Computed values

[r2SCAN meta-GGA] Hf3Zr3TaN8 (R-3m): wavelength (dip in reflectance) = 470 nm, reflectance (dip in reflectance) = 4 %